DFT results

Zr<sub>7</sub>Co<sub>2</sub>Pt<sub>2</sub> (#44) by r²SCAN → formation energy relative to the convex hull 98 meV atom⁻¹, cohesive energy per atom 5.99 eV per atom, DOS(E<sub>F</sub>) 0.97 per eV per atom, unenhanced Sommerfeld coefficient γ 25.1 mJ/(mol K²), ρ 8.81 g/cm3, E<sub>form</sub> (SOC) -0.470 eV per atom
BaSrIn<sub>2</sub>Sn<sub>2</sub> (#194) by r²SCAN → formation energy relative to the convex hull 30 meV atom⁻¹, cohesive energy per atom 3.18 eV per atom, DOS(E<sub>F</sub>) 0.29 per eV per atom, unenhanced Sommerfeld coefficient γ 4.02 mJ/(mol K²), ρ 5.72 g/cm3, E<sub>form</sub> (SOC) -0.657 eV per atom
GaAlO<sub>3</sub> (#148) by PET-OMAD-S (machine-learned potential) → lowest optical phonon frequency at Γ (imaginary shown as negative) 176.5 cm⁻¹, mean linear thermal expansivity at 300 K 7.070 ppm/K, linear thermal expansion coefficient perpendicular to the c axis at 300 K 4.753 ppm/K, CTE ∥ c at 300 K 11.70 ppm/K, Grüneisen γ(300 K) 1.488, isobaric heat capacity at 300 K 88.60 J/(mol K)
Sr6YSc(BO3)6 (R-3) by r²SCAN → Cv (T = 50 K) 102 J/(mol K), Cv (T = 100 K) 262 J/(mol K), Cv (T = 200 K) 445 J/(mol K), Cv (T = 298 K) 544 J/(mol K), Cv (T = 600 K) 691 J/(mol K), Cv (T = 1000 K) 752 J/(mol K)